DFT results

r2SCAN with HSE06 band edges gives HfSi on GaP(110) (remark: this method failed a lab check: a barrier's change between two contacts on one III–V crystal; this method failed a lab check: a barrier's change between two nitrides or other such compounds on Si or Ge) an Ec − EF at the interface of 0.878 eV and an EF − Ev at the interface of 1.36 eV. r2SCAN meta-GGA gives monoclinic ZnWO₄ (No. 14) a Pugh ratio (K/G) of 2.19, a longitudinal acoustic velocity of 6.18 km/s, a S-wave velocity VS of 3.29 km/s, an average elastic wave velocity vm of 3.68 km/s, a ΘD of 491 K and a minimum lattice thermal conductivity κ_min of 1.4 W m-1 K-1. r2SCAN+U gives monoclinic Sr₃CoRuO₆ (No. 15) a highest lattice vibrational frequency of 658 cm⁻¹, a mean phonon frequency of 288 cm⁻¹, a ΘD from the first moment of the phonon DOS of 553 K, a width of the largest phonon bandgap of 20 cm⁻¹, a ZPE of 53.6 meV/atom and a cv at 298 K of 0.440 J g⁻¹ K⁻¹. r2SCAN+U gives cubic LaCr₃Ti₄O₁₂ (No. 204) a volume per atom of 10.7 A^3/atom.